We ran DFT-LDA on Na₄HgP₂ (R-3m, no. 166) (+1.5% uniaxial strain parallel to [0001]) and found that its direction-averaged hole mass mh (harmonic mean) is 0.652 mₑ. We ran r²SCAN on SnZnO₂ (I4₁/amd, no. 141) (remark: doubtful: the gap is so narrow that the bands may be inverted) and found that its direction-averaged hole mass mh (harmonic mean) is 0.136 mₑ.